DFT results

ordered Sr$_{1.5}$Ca$_{0.5}$NCl [Cm] / HSE06 / computed smallest direct band-gap energy E$_{g}$,dir: 3.07 eV / density ρ: 3.78 g cm⁻³ / E$_{compound}$ − E$_{competing}$ phases: 12 meV atom⁻¹
InBi [P4/nmm] / r²SCAN / plasma energy ħω_p (r2SCAN): 3.28 eV / r2SCAN resistivity of a square wire of width 8 nm at 300 K: 65.8 μΩ-cm / phonon-limited resistivity at 77 K from the Ziman formula (r2SCAN): 11.15 μΩ-cm / temperature coefficient of the phonon-limited resistivity at 300 K in r2SCAN: 0.34 % per K / Drude relaxation time at 300 K (r2SCAN): 9.5 fs / ρ$_{max}$/ρ$_{min}$ over crystal directions: 1.85
RbKTeO$_{3}$ [P$\bar{3}$] / r²SCAN / heat of formation: -1.63 eV atom⁻¹
GaTe (gallium telluride), 2D form, bilayer, 0° twist, Te at the hollow site / PBE+D3(BJ) / computed E$_{g}$ (direct): 1.278 eV
intermetallic LaMgSn [I4/mmm] / PBEsol / smallest principal value of the phonon-limited resistivity tensor at 300 K: 52.96 μΩ-cm / ρ$_{max}$/ρ$_{min}$ over crystal directions: 1.71 / ρ$_{ph}$(77 K) from Ziman's resistivity formula: 11.59 μΩ-cm / phonon-limited temperature coefficient of resistivity α (300 K): 0.35 % per K / τ$_{Drude}$(300 K): 12.2 fs / Drude plasma frequency ω$_{p}$ from PBEsol: 2.56 eV
potassium nickel oxide K$_{4}$NiO$_{4}$ [I$\bar{4}$] / HSE06 / volume: 19.1 Å³/atom
Zn3H4Te3 [R-3c] / r²SCAN / volume: 21.7 Å³/atom
thallium cobalt manganese oxide TlCoMn$_{3}$O$_{8}$ [Cm] / HSE06 / computed smallest direct band-gap energy E$_{g}$,dir: 1.59 eV
GaBP$_{2}$ [R3m] / PBE (remark: doubtful) / static dielectric constant: 11.5
scandium nickel boride ScNi$_{2}$B$_{2}$ [I4/mmm] / r²SCAN / B$_{0}$: 217 GPa
Ag$_{2}$Te (silver telluride) [P2$_{1}$2$_{1}$2$_{1}$] / PBE / density ρ: 8.01 g cm⁻³ / E$_{compound}$ − E$_{competing}$ phases: 2 meV atom⁻¹ / cohesive energy E$_{c}$: 2.55 eV atom⁻¹ / total DOS at the Fermi energy: 0.01 per eV per atom; vs observed: Ag2Te (P21/c): cohesive energy = 2.82 eV per atom (heats of formation); Ag2Te (hessite, P21/c): density = 8.4 g/cm³
indium tin fluoride InSnF$_{3}$ [R$\bar{3}$] / HSE06 / computed smallest direct band-gap energy E$_{g}$,dir: 3.51 eV
intermetallic MgAg$_{2}$ [I4/mmm] / r²SCAN / density ρ: 7.52 g cm⁻³ / E$_{compound}$ − E$_{competing}$ phases: 15 meV atom⁻¹ / cohesive energy E$_{c}$: 2.63 eV atom⁻¹ / total DOS at the Fermi energy: 0.29 per eV per atom
ordered ZnS$_{0.5}$Se$_{0.5}$ [P$\bar{4}$m2], neutral Zn-on-S antisite (Zn$_{S}$), supercell of 32 atoms / PBE / largest single-site spin moment (m$_{max}$): 0.233 μ_B
Ti2Ta3C3N2 [R3m] / r²SCAN / net magnetic moment μ: 0.00 μB/atom
Te$_{3}$Se$_{5}$ [Pm$\bar{3}$m] / PBEsol / volume: 25.2 Å³/atom
intermetallic LuPdIn [P$\bar{6}$2m] / r²SCAN / density ρ: 10.59 g cm⁻³ / E$_{compound}$ − E$_{competing}$ phases: -29 meV atom⁻¹ / cohesive energy E$_{c}$: 4.47 eV atom⁻¹ / total DOS at the Fermi energy: 0.70 per eV per atom
TlAuCl$_{4}$ (thallium tetrachloroaurate) [I4$_{1}$/a] / r²SCAN+rVV10 / wavenumber of the lowest optical phonon at the Γ point: 25 cm⁻¹ / ω$_{max}$(Γ) with LO–TO splitting: 350 cm⁻¹
intermetallic La$_{3}$In [P6$_{3}$/mmc] / r²SCAN / heat of formation: -0.39 eV atom⁻¹
rubidium chromium bromide RbCrBr$_{3}$ [Pm$\bar{3}$m] / r²SCAN+rVV10 / volume: 28.7 Å³/atom
NaLuW$_{2}$O$_{8}$ (sodium lutetium tungstate) [P2] / HSE06 / computed smallest direct band-gap energy E$_{g}$,dir: 5.08 eV
Mg$_{2}$NCl (magnesium nitride chloride) [R$\bar{3}$m] / r²SCAN+rVV10 / density ρ: 2.95 g cm⁻³ / E$_{compound}$ − E$_{competing}$ phases: -9 meV atom⁻¹ / cohesive energy E$_{c}$: 3.88 eV atom⁻¹
Hg2SbF7 [Cmcm] / r²SCAN+D4 / volume: 17.8 Å³/atom
α-platinum dioxide [P$\bar{3}$m1], 2D form, 2L / LDA / m$_{h}$* (harmonic average over directions): 2.128 m0
BiNiO$_{3}$ (bismuth nickelate) [R3] / r²SCAN / volume: 11.4 Å³/atom
RuWTi2O8 [Cm], on the lattice of HfWTi2O8 / LDA / computed E$_{gap}$: 0.00 eV
MgP$_{4}$ (magnesium tetraphosphide) [P4$_{1}$2$_{1}$2] / LAK / density ρ: 2.46 g cm⁻³ / E$_{compound}$ − E$_{competing}$ phases: -88 meV atom⁻¹; vs observed: MgP4 (CdP4 type, P21/c): density = 2.56 g/cm³ (powder, directly measured density)
PNCl$_{2}$ (phosphonitrilic chloride) [P3$_{1}$21] / r²SCAN+D4 / computed E$_{gap}$: 4.76 eV
Rb2Al2H3 [C2/m] / r²SCAN / net magnetic moment μ: 0.00 μB/atom
Sc$_{2}$(BO$_{3}$)F$_{3}$ [P321] / HSE06 / computed E$_{gap}$: 7.01 eV
Ca2AsI [R-3m] / GLLB-SC / computed E$_{gap}$: 2.92 eV
C (carbon) [R$\bar{3}$m], 2D form, layer number N = 1 / LDA / cleavage energy E$_{cl}$: 0.10 J/m^2